First-principles data

With r²SCAN, we obtain for Sr7Ir4O19 (P-1) a cell volume (30 atoms) of 392.7 Å³.
Calculations on PtMg2Ca (Cmcm, orthorhombic) with r²SCAN yield a unit cell volume of 362.6 Å³ and a number of formula units Z of 4.
Calculations on HfZrTi2O8 (P422) with MACE-MPA-0 (machine-learned potential) yield a unit-cell volume of 129.1 Å³ and a number of formula units Z of 1.
Calculations on NiCo3 (I4/mmm, tetragonal) with GGA-PBEsol yield a unit-cell volume of 167.6 Å³, a number of atoms in the cell of 16 and a volume per atom of 10.48 Å³.
Calculations on TaCs2Br4I2 (I4/mmm, tetragonal) with GGA-PBEsol (remark: doubtful: two programs disagree under PBEsol) yield a unit-cell volume (18 atoms) of 651.4 Å³.
Calculations on La(IO3)3 (Cc) with r²SCAN yield a cell volume V (Z = 12) of 2440 Å³.
Calculations on AlGa3N3As (Pm, monoclinic) with r²SCAN yield a conventional cell volume of 108.4 Å³ and a number of atoms in the cell of 8.
With PET-MAD-S 1.6 (machine-learned potential), we obtain for In2Au2C3 (R3m, rhombohedral) a unit cell volume (hexagonal axes, 21 atoms) of 351.0 Å³.
With r²SCAN, we obtain for Ir3ThB2 (P6/mmm, hexagonal) a unit cell volume of 83.64 Å³, a number of formula units Z of 1 and a volume per atom of 13.94 Å³.
Calculations on SrSn2N2 (R-3m) with r2SCAN+rVV10 yield a unit-cell volume (hexagonal axes) of 290.9 Å³ and a number of formula units Z of 3.
With OFR2, we obtain for InSc4N5 (Immm, orthorhombic) a unit cell volume of 231.2 Å³, a number of atoms in the cell of 20 and a volume per atom of 11.56 Å³.
With PET-MAD-S 1.6 (machine-learned potential), we obtain for ZnMg3O4 (P3m1, trigonal) a unit-cell volume of 94.77 Å³, a number of formula units Z of 1 and a volume per atom of 11.85 Å³.
Calculations on Au5Ta6C4 (P3m1, trigonal) with r²SCAN yield a volume of the conventional unit cell of 216.4 Å³ and a number of formula units Z of 1.
With r²SCAN, we obtain for AgAu2Sc3 (P4/mmm, tetragonal) a unit cell volume of 117.6 Å³ and a number of atoms in the cell of 6.
Calculations on rock-salt potassium hydride with PBE+D3(BJ) yield a unit-cell volume of 174.7 Å³, a number of atoms in the cell of 8 and a volume per atom of 21.84 Å³.
With HSE, we obtain for AgHg3 (Pmm2, orthorhombic) a cell volume (4 atoms) of 88.54 Å³.